DFT results

With r²SCAN+rVV10, we obtain for K2RuBr6 (C2/m, no. 12) a total magnetic moment per atom of 0.00 μ_B/atom.

With r²SCAN+rVV10, we obtain for C18H22Cl4N10O3Re2 (C2/m) an electron effective mass for density of states calculations of 13 m_0, a conduction band effective density of states Nc at 300 K of 1.2e+21 cm⁻³, a CB1–CB2 separation of 0.00 eV, an effective mass of holes of 37 m_0, a valence-band density-of-states effective mass of 14 m_0 and a 300 K effective density of valence-band states NV of 1.3e+21 cm⁻³.